DFT results

NaLiP2O6 (C2/c); r2SCAN; distance between the nearest phosphorus and oxygen atoms: 1.48 angstrom; distance between the nearest lithium and oxygen atoms: 1.92 angstrom; distance between the nearest sodium and oxygen atoms: 2.23 angstrom